Calculated properties

When A-site-ordered spinel CuInCr₄Se₈ (at 600 K) is calculated with DFT-r2SCAN, the frequency below which heat is carried (50%) is 43 cm-1 and the frequency below which heat is carried (90%) is 101 cm-1. When Rb₂NaTlBr₆ [P2₁/c, monoclinic] is calculated with r2SCAN+rVV10, the energy above hull is 6 meV/atom, the cohesive energy is 2.82 eV/atom, the density is 4.40 g/cm³ and the formation energy with spin-orbit coupling is -1.410 eV/atom. When zinc silicon nitride [P3m1, trigonal] (+1.5% uniaxial strain along [11-20]) is calculated with DFT-PBEsol, the energy relative to the unstrained cell is 1.696 meV/atom and the uniaxial stress, positive in tension is 3.777 GPa. We ran r2SCAN shifted to the HSE06 gap on Li₂ZrTiRh₂Sn₂ [P-4m2, tetragonal] and found that its refractive index at long wavelengths is 4.13, its electronic permittivity is 17.0, its refractive index at 589 nm is 6.70, its birefringence at long wavelengths is 0.011, its birefringence at 589 nm is 0.187 and its onset of direct absorption at 1 per μm is 1.94 eV.